Computed values

Formula, Symmetry, Theory, Volume of the unit cell [Å³], Number of formula units Z, Volume per atom [Å³]
ZrHfSe4, #12, r²SCAN+rVV10, 305.1, 2, 25.42